First-principles data

Crystal  Symmetry  Theory  Onset of direct absorption at 1 per μm [eV]  Calculated onset above band gap [eV]  Onset of direct absorption at 10 per μm [eV]  Direct absorption at 589 nm [per μm]  Efficiency of an ideal solar cell 0.5 μm thick by direct absorption [%]
CsAuSiS₃  C2/m, #12  r²SCAN+rVV10 shifted to the HSE06 gap  3.58  0.73  4.17  0.00  1.0
Cs₃Sr₂Br₇  I4/mmm, #139  r²SCAN+rVV10 shifted to the HSE06 gap  5.60  0.17  6.55  0.00  0.0
CaAgIrF6  P-31c  r²SCAN shifted to the HSE06 gap with spin–orbit coupling  3.91  0.35  5.45  0.00  0.2
KZnB₃O₆  P1̄, #2  r²SCAN shifted to the HSE06 gap  6.76  0.35  7.81  0.00  0.0
FeC6O2N6H8  C2/m  r²SCAN+rVV10 shifted to the HSE06 gap  4.92  1.35  6.04  0.00  0.2
TlCa₂BiCl₈  P2/m, #10  r²SCAN+rVV10 shifted to the HSE06 gap  4.48  0.97  4.85  0.00  0.3
barium pyroselenite  P2₁/c, #14  r²SCAN shifted to the HSE06 gap  4.94  0.02  5.18  0.00  0.0
SrAgCdF₆  C2, #5  r²SCAN shifted to the HSE06 gap  2.95  0.05  5.49  0.00  1.9